| formula | symmetry | case | theory | remark | result |
|---|---|---|---|---|---|
| LaNi₂Zn₅ | - | thin (010)-oriented layer, about 7 Å thick (on the ordered crystal's own axes), with Cd for the outermost Zn | DFT-PBEsol | doubtful | density of states within about 0.2 eV of the Fermi level 0.594 states/eV per atom |
| Hg2SnPbS2 | Pm | - | SCAN+rVV10 | doubtful: this method may have relaxed the cell to another structure than the given one | energy of mixing from HgSnS and HgPbS in the P3m1 structure -11.74 meV/atom |
| La₂Pt₂Ga | No. 65 | - | DFT-r2SCAN | - | elastic constant (C44) 18.0 GPa; elastic constant (C55) 44.5 GPa; elastic constant (C66) 32.3 GPa |
| BaMgAu | No. 129 | - | optB86b-vdW | - | volume 29.0 Å³/atom |
| Be₂(BO₃)(OH)·H₂O | No. 1 | - | r2SCAN+rVV10 | - | elastic constant (C24) -7.2 GPa; elastic constant (C25) -1.4 GPa; elastic constant (C26) 0.3 GPa; elastic constant (C34) 7.2 GPa; elastic constant (C35) -2.3 GPa; elastic constant (C36) -1.5 GPa |
| amorphous SiO (atomic ratio Si:O = 33.3:66.7) | - | electrons trapped by the film itself, mean over sites | DFT-HSE06 | this method missed its lab check; a learned potential made the glass; HSE06 spreads holes too much in silica; only 2 of 6 sites gave a value | vertical level above valence band (charge -1 to -2) 8.76 eV; vertical level below conduction band (charge -1 to -2) -1.26 eV |
| Ge₃S₂Te₄ | No. 156 | -1% biaxial strain in the (0001) plane | r2SCAN+rVV10 | - | density of states within about 0.2 eV of the Fermi level 0.639 states/eV per atom; energy relative to the unstrained cell 1.842 meV/atom; mean in-plane stress, positive in tension -1.112 GPa |
| Pa-3 PtP2(110) on Pnnm PtO2(100) | - | - | r2SCAN+rVV10 | - | work of separation 3.03 J/m²; shortest distance across 1.60 Å; interface dipole -2.20 eV |
| VMnNi2 | P4/mmm | - | DFT-r2SCAN | - | unscreened plasma energy of free electrons 3.66 eV; least unscreened plasma energy over polarisations 3.60 eV; lowest plasmon 13.03 eV; sunlight absorbed by an opaque piece 39 %; daylight through a 10 nm film 10 %; width of hyperbolic range 0.00 eV |
| Li₂CrHfS₄ | No. 10 | - | DFT-r2SCAN | - | field gradient Vzz (Cr) -3.43 ×10²¹ V/m²; field gradient's asymmetry (Cr) 0.14; quadrupole coupling size (Cr) 12.4 MHz; highest NQR line (Cr) 6.24 MHz; field gradient Vzz (Hf) -3.19 ×10²¹ V/m²; field gradient's asymmetry (Hf) 0.46 |
| Hf₂Ni₆Ga | No. 164 | - | DFT-r2SCAN | - | volume 13.1 Å³/atom |
| NaIn(IO₃)₄ | No. 14 | - | r2SCAN+rVV10 | - | elastic constant (C44) 51.4 GPa; elastic constant (C55) 21.0 GPa; elastic constant (C66) 21.9 GPa; elastic constant (C15) -0.5 GPa; elastic constant (C25) 2.3 GPa; elastic constant (C35) 0.8 GPa |
| MnRh₃In₂ | No. 164 | - | DFT-r2SCAN | - | absorption of a small sphere in water (400 to 700 nm) 17 μm²/μm³; absorption of a small sphere in water (700 to 1350 nm) 5.9 μm²/μm³ |
| Cs₂AgScI₆ | No. 225 | - | r2SCAN+rVV10 | - | calculated least direct gap 2.54 eV; calculated band gap with spin-orbit coupling 2.23 eV |
| RbNa2AlH6 | R3 | - | DFT-r2SCAN | - | electron density of states mass 0.51 m_e; effective density of conduction states at 300 K 9.2e+18 per cm³; distance to the next conduction band 1.66 eV; hole mass 2.6 m_e; hole density of states mass 11 m_e; effective density of valence states at 300 K 8.9e+20 per cm³ |
| ZnMnF₆ | No. 148 | temperature: 300 | Boltzmann equation in the hybrid HSE06 | - | mean width of the phonons, as a share of their frequency, at 300 K by the Boltzmann equation in HSE06 3.56 %; share of the lattice thermal conductivity that is tunnelling between modes at 300 K by the Boltzmann equation in HSE06 8.09 % |
| NaPuO₃ | No. 62 | - | r2SCAN+U | - | field gradient Vzz (Na) -0.74 ×10²¹ V/m²; field gradient's asymmetry (Na) 0.14; quadrupole coupling size (Na) 1.86 MHz; highest NQR line (Na) 0.931 MHz |
| Ba₂Pt₃CuGa₄ | No. 115 | - | DFT-r2SCAN | - | wavelength (dip in reflectance) 420 nm; reflectance (dip in reflectance) 41 % |
| Ni9Ge2Sb | P4/mmm | - | DFT-r2SCAN | - | colour CIELAB (L*) 85; colour CIELAB (a*) 0.00; colour CIELAB (b*) 10; colour CIELAB (C*) 10 |
| KC₄ON₃H₂ | No. 14 | - | G0W0@r2SCAN | - | calculated band gap by G0W0 7.05 eV |
| Ca₈N₄S | No. 216 | - | DFT-r2SCAN | - | highest polar longitudinal frequency 468 cm-1 |
| L12 MgAg₃ | - | - | DFT-r2SCAN | - | electrons per atom (filled shells, Ag 4d) 9.9; band centre from the Fermi level (filled shells, Ag 4d) -5.11 eV |
| InAl2Ga2As5 | Imm2 | - | PET-MAD-S 1.6 (machine-learned potential) | - | transverse speed of sound in a polycrystal 2.784 km/s; elastic Debye temperature 319.9 K |
| Hf₆ON | No. 148 | - | DFT-r2SCAN | - | mean Bader basin volume (Hf) 19.4 Å³; mean Bader basin volume (O) 10.0 Å³; mean Bader basin volume (N) 11.3 Å³ |